Calculated properties

r²SCAN+U+rVV10 gives Cl₆Cs₃Ti (No. 15) a C11 of 34.4 GPa, a C12 of 17.5 GPa, a C13 of 13.5 GPa, a C22 of 28.7 GPa, a C23 of 12.3 GPa and a C33 of 28.6 GPa.
r²SCAN predicts that Ba₂PPd₆Si (No. 166) has a C11 of 146 GPa, a C12 of 78.3 GPa, a C13 of 80.8 GPa, a C33 of 135 GPa, a C44 of 25.8 GPa and a C14 of -9.0 GPa.
r²SCAN+rVV10 gives La8SnSb3Te4 (R-3m) a C11 of 98.2 GPa, a C12 of 29.9 GPa, a C13 of 44.4 GPa, a C33 of 79.8 GPa, a C44 of 48.8 GPa and a C14 of -21.4 GPa.
r²SCAN predicts that Fe₃Ge₄Sc₂ (No. 69) has a C44 of 63.0 GPa, a C55 of 60.1 GPa and a C66 of 70.5 GPa.